Calculated properties

## CoPd5 [P4/mmm], double counting: fixed, bands: pbesol, kelvin: 600
PBEsol+DMFT at 600 K with a fixed double counting, paramagnetic results
DMFT bandgap Eg in the PM phase: 0.0 eV
maximum persistent local magnetic moment along one axis in the paramagnetic state (DMFT): 1.89 μB
largest instantaneous local magnetic moment along one axis from DMFT: 2.05 μB

## Ga1 Ti1 V5 Zn1 [Cmmm, no. 65], double counting: fixed, bands: pbesol, kelvin: 600
PBEsol+DMFT at 600 K with a fixed double counting, paramagnetic results
DMFT bandgap Eg in the PM phase: 0.0 eV
ratio of the DMFT effective mass to the band mass: 1.51
linear specific-heat coefficient γ (DMFT, per f.u.): 51.0 mJ/(mol K²)
maximum persistent local magnetic moment along one axis in the paramagnetic state (DMFT): 0.59 μB
largest instantaneous local magnetic moment along one axis from DMFT: 2.00 μB

## TiAu2 [I4/mmm]
PBEsol+DMFT at 600 K with a fixed double counting, paramagnetic results
DMFT bandgap Eg in the PM phase: 0.0 eV
ratio of the DMFT effective mass to the band mass: 1.49
linear specific-heat coefficient γ (DMFT, per f.u.): 6.9 mJ/(mol K²)
largest instantaneous local magnetic moment along one axis from DMFT: 1.69 μB
maximum persistent local magnetic moment along one axis in the paramagnetic state (DMFT): 0.42 μB

## Fe2 Ga1 Ge2 Si1 Y2 [P1, no. 1], double counting: fixed, bands: pbesol, kelvin: 600
PBEsol+DMFT at 600 K with a fixed double counting, paramagnetic results
DMFT bandgap Eg in the PM phase: 0.0 eV
ratio of the DMFT effective mass to the band mass: 2.30
linear specific-heat coefficient γ (DMFT, per f.u.): 47.7 mJ/(mol K²)
maximum persistent local magnetic moment along one axis in the paramagnetic state (DMFT): 1.22 μB
largest instantaneous local magnetic moment along one axis from DMFT: 2.07 μB

## Li4SrLa3V6O18 [P4/mmm], double counting: fixed, bands: pbesol, kelvin: 600
PBEsol+DMFT at 600 K with a fixed double counting, paramagnetic results
DMFT bandgap Eg in the PM phase: 0.0 eV
ratio of the DMFT effective mass to the band mass: 2.28
linear specific-heat coefficient γ (DMFT, per f.u.): 86.1 mJ/(mol K²)
maximum persistent local magnetic moment along one axis in the paramagnetic state (DMFT): 1.03 μB
largest instantaneous local magnetic moment along one axis from DMFT: 1.82 μB